Ba2HOAt (C2/m), at 600 K by r2SCAN+rVV10 → frequency below which phonons contribute 50% of κ$_{L}$ 39 cm⁻¹, frequency below which phonons contribute 90% of κ$_{L}$ 332 cm⁻¹
triclinic Mo1 O10 Se2 Y2 (P$\bar{1}$, No. 2) by r2SCAN shifted to the HSE06 gap → long-wavelength refractive index 2.00, ε$_{∞}$ 4.02, index of refraction n for 589 nm light 2.05, optical anisotropy Δn in the long-wavelength limit 0.057, birefringence at 589 nm 0.058, V-number 32
Y2ScIn9 (P4/mmm) by r2SCAN meta-GGA (remark: metallic, and in good metals electrons carry most of the heat) → B/G 2.27, longitudinal sound velocity 3.67 km/s, transverse wave speed c$_{T}$ 1.93 km/s, average acoustic velocity 2.16 km/s, Debye temperature θ$_{D}$ 223 K, minimal lattice thermal conductivity (k$_{min}$) 0.50 W/m-K
monoclinic Ca1 Ge4 O9 (C2, No. 5), under biaxial strain of -1% in the (010) plane by DFT (PBEsol) → energy relative to the unstrained structure 1.784 meV atom⁻¹, average in-plane stress (σ$_{xx}$ + σ$_{yy}$)/2 (tensile > 0) -2.147 GPa